Calculated properties

formula, space group, theory, result
BaAlGe, "P63/mmc, hexagonal", DFT-r2SCAN, unit cell volume (Z = 2) 170.2 Å³
Ta2W3Mo2, "R-3m, rhombohedral", DFT-HSE06, unit cell volume (hexagonal axes) 340.3 Å³; number of atoms in the cell 21